With DFT (r2SCAN), we obtain for orthorhombic Ba-Pt-In compound Ba2Pt4In3 (Cmce, no. 64) an electric field gradient Vzz at Ba of -2.16 ×10²¹ V/m², an electric field gradient asymmetry η at the barium nucleus of 0.69, an unsigned quadrupole coupling constant (QCC) of Ba of 12.4 MHz and a highest ν_NQR(Ba) of 6.65 MHz.

With DFT (r2SCAN), we obtain for tetragonal magnesium tin oxide MgSnO3 (I4/mcm, no. 140) an electric field gradient Vzz at Mg of -2.33 ×10²¹ V/m², an electric field gradient asymmetry η at the magnesium nucleus of 0.00, an unsigned quadrupole coupling constant (QCC) of Mg of 11.2 MHz, a highest ν_NQR(Mg) of 3.36 MHz, an electric field gradient Vzz at Sn of -5.97 ×10²¹ V/m² and an electric field gradient asymmetry η at the tin nucleus of 0.00.

With DFT (r2SCAN), we obtain for tetragonal Nb-Mo-Mn compound Nb3MoMn2 (P4/mmm, no. 123) an electric field gradient Vzz at Mo of 4.46 ×10²¹ V/m², an electric field gradient asymmetry η at the molybdenum nucleus of 0.00, an unsigned quadrupole coupling constant (QCC) of Mo of 2.37 MHz, a highest ν_NQR(Mo) of 0.712 MHz, an electric field gradient Vzz at Mn of -1.23 ×10²¹ V/m² and an electric field gradient asymmetry η at the manganese nucleus of 0.00.

Calculations on monoclinic bismuth tungsten oxide Bi2WO6 (C2/m, no. 12) with DFT (r2SCAN) yield an electric field gradient Vzz at W of -21.7 ×10²¹ V/m² and an electric field gradient asymmetry η at the tungsten nucleus of 0.61.